DFT results

BiSeCl in Pnma by r2SCAN+rVV10 → vibrational free energy (50 K) 21 meV/atom, vibrational free energy (100 K) 15 meV/atom, vibrational free energy (200 K) -12 meV/atom, vibrational free energy (298 K) -51 meV/atom, vibrational free energy (600 K) -212 meV/atom, vibrational free energy (1000 K) -487 meV/atom
Ba2Ge2Se5 in Pnma by r2SCAN+rVV10 → vibrational free energy (50 K) 22 meV/atom, vibrational free energy (100 K) 15 meV/atom, vibrational free energy (200 K) -11 meV/atom, vibrational free energy (298 K) -49 meV/atom, vibrational free energy (600 K) -210 meV/atom, vibrational free energy (1000 K) -484 meV/atom
BaSiS3 in C2/c by r2SCAN+rVV10 → vibrational free energy (50 K) 42 meV/atom, vibrational free energy (100 K) 38 meV/atom, vibrational free energy (200 K) 20 meV/atom, vibrational free energy (298 K) -8 meV/atom, vibrational free energy (600 K) -133 meV/atom, vibrational free energy (1000 K) -357 meV/atom
CaAu2O4 in I41/a by r2SCAN → vibrational free energy (50 K) 62 meV/atom, vibrational free energy (100 K) 61 meV/atom, vibrational free energy (200 K) 50 meV/atom, vibrational free energy (298 K) 32 meV/atom, vibrational free energy (600 K) -61 meV/atom, vibrational free energy (1000 K) -240 meV/atom
Ca2V2O7(O2) in C2/c by r2SCAN → vibrational free energy (50 K) 70 meV/atom, vibrational free energy (100 K) 67 meV/atom, vibrational free energy (200 K) 54 meV/atom, vibrational free energy (298 K) 34 meV/atom, vibrational free energy (600 K) -65 meV/atom, vibrational free energy (1000 K) -250 meV/atom
RbInTe2 in I4/mcm by r2SCAN+rVV10 → vibrational free energy (50 K) 15 meV/atom, vibrational free energy (100 K) 6 meV/atom, vibrational free energy (200 K) -26 meV/atom, vibrational free energy (298 K) -71 meV/atom, vibrational free energy (600 K) -253 meV/atom, vibrational free energy (1000 K) -553 meV/atom
Na2PdO3 in C2/m by r2SCAN → vibrational free energy (50 K) 63 meV/atom, vibrational free energy (100 K) 62 meV/atom, vibrational free energy (200 K) 55 meV/atom, vibrational free energy (298 K) 40 meV/atom, vibrational free energy (600 K) -44 meV/atom, vibrational free energy (1000 K) -210 meV/atom
IO2F in P212121 by r2SCAN+rVV10 → vibrational free energy (50 K) 60 meV/atom, vibrational free energy (100 K) 57 meV/atom, vibrational free energy (200 K) 45 meV/atom, vibrational free energy (298 K) 24 meV/atom, vibrational free energy (600 K) -77 meV/atom, vibrational free energy (1000 K) -267 meV/atom
Y2CrVO8 in F222 by r2SCAN+U → vibrational free energy (50 K) 72 meV/atom, vibrational free energy (100 K) 70 meV/atom, vibrational free energy (200 K) 61 meV/atom, vibrational free energy (298 K) 45 meV/atom, vibrational free energy (600 K) -40 meV/atom, vibrational free energy (1000 K) -208 meV/atom
Ba2CaGa2P4 in C2/m by r2SCAN+rVV10 → vibrational free energy (50 K) 33 meV/atom, vibrational free energy (100 K) 29 meV/atom, vibrational free energy (200 K) 10 meV/atom, vibrational free energy (298 K) -20 meV/atom, vibrational free energy (600 K) -152 meV/atom, vibrational free energy (1000 K) -387 meV/atom
Li2SnS3 in C2/c by r2SCAN → vibrational free energy (50 K) 38 meV/atom, vibrational free energy (100 K) 36 meV/atom, vibrational free energy (200 K) 21 meV/atom, vibrational free energy (298 K) -3 meV/atom, vibrational free energy (600 K) -120 meV/atom, vibrational free energy (1000 K) -335 meV/atom
Cu2MgF6 in Pnnm by r2SCAN → vibrational free energy (50 K) 53 meV/atom, vibrational free energy (100 K) 51 meV/atom, vibrational free energy (200 K) 40 meV/atom, vibrational free energy (298 K) 20 meV/atom, vibrational free energy (600 K) -79 meV/atom, vibrational free energy (1000 K) -267 meV/atom
MoAl4 in Cm by r2SCAN → vibrational free energy (50 K) 47 meV/atom, vibrational free energy (100 K) 45 meV/atom, vibrational free energy (200 K) 34 meV/atom, vibrational free energy (298 K) 14 meV/atom, vibrational free energy (600 K) -87 meV/atom, vibrational free energy (1000 K) -280 meV/atom
A-Gd2O3 by r2SCAN → vibrational free energy (50 K) 53 meV/atom, vibrational free energy (100 K) 50 meV/atom, vibrational free energy (200 K) 38 meV/atom, vibrational free energy (298 K) 16 meV/atom, vibrational free energy (600 K) -87 meV/atom, vibrational free energy (1000 K) -282 meV/atom
La2MgPtO6 in R-3 by r2SCAN → vibrational free energy (50 K) 60 meV/atom, vibrational free energy (100 K) 58 meV/atom, vibrational free energy (200 K) 47 meV/atom, vibrational free energy (298 K) 28 meV/atom, vibrational free energy (600 K) -68 meV/atom, vibrational free energy (1000 K) -251 meV/atom
HfTi2Ni4Sb4 in I-42m by r2SCAN → vibrational free energy (50 K) 34 meV/atom, vibrational free energy (100 K) 31 meV/atom, vibrational free energy (200 K) 15 meV/atom, vibrational free energy (298 K) -12 meV/atom, vibrational free energy (600 K) -137 meV/atom, vibrational free energy (1000 K) -363 meV/atom
RbEr(SeO3)Cl2 in P21/c by r2SCAN → vibrational free energy (50 K) 46 meV/atom, vibrational free energy (100 K) 41 meV/atom, vibrational free energy (200 K) 21 meV/atom, vibrational free energy (298 K) -8 meV/atom, vibrational free energy (600 K) -137 meV/atom, vibrational free energy (1000 K) -366 meV/atom
Rb2U2O7 in P21/c by r2SCAN → vibrational free energy (50 K) 51 meV/atom, vibrational free energy (100 K) 48 meV/atom, vibrational free energy (200 K) 32 meV/atom, vibrational free energy (298 K) 7 meV/atom, vibrational free energy (600 K) -109 meV/atom, vibrational free energy (1000 K) -318 meV/atom
YO(OH) in P21/m by r2SCAN → vibrational free energy (50 K) 120 meV/atom, vibrational free energy (100 K) 119 meV/atom, vibrational free energy (200 K) 111 meV/atom, vibrational free energy (298 K) 97 meV/atom, vibrational free energy (600 K) 21 meV/atom, vibrational free energy (1000 K) -131 meV/atom
BiInS in C2/m by r2SCAN+rVV10 → vibrational free energy (50 K) 23 meV/atom, vibrational free energy (100 K) 16 meV/atom, vibrational free energy (200 K) -12 meV/atom, vibrational free energy (298 K) -50 meV/atom, vibrational free energy (600 K) -213 meV/atom, vibrational free energy (1000 K) -488 meV/atom
majindeite (Mg2Mo3O8) by r2SCAN+U → vibrational free energy (50 K) 77 meV/atom, vibrational free energy (100 K) 77 meV/atom, vibrational free energy (200 K) 71 meV/atom, vibrational free energy (298 K) 60 meV/atom, vibrational free energy (600 K) -10 meV/atom, vibrational free energy (1000 K) -157 meV/atom
BaGd2O4 in Fd-3m by r2SCAN → vibrational free energy (50 K) 47 meV/atom, vibrational free energy (100 K) 44 meV/atom, vibrational free energy (200 K) 30 meV/atom, vibrational free energy (298 K) 7 meV/atom, vibrational free energy (600 K) -103 meV/atom, vibrational free energy (1000 K) -307 meV/atom
CaLaO2(O2) in Cm by r2SCAN → vibrational free energy (50 K) 53 meV/atom, vibrational free energy (100 K) 51 meV/atom, vibrational free energy (200 K) 38 meV/atom, vibrational free energy (298 K) 16 meV/atom, vibrational free energy (600 K) -91 meV/atom, vibrational free energy (1000 K) -288 meV/atom
D019 MoRh3 in P63/mmc by r2SCAN → vibrational free energy (50 K) 33 meV/atom, vibrational free energy (100 K) 31 meV/atom, vibrational free energy (200 K) 16 meV/atom, vibrational free energy (298 K) -11 meV/atom, vibrational free energy (600 K) -134 meV/atom, vibrational free energy (1000 K) -356 meV/atom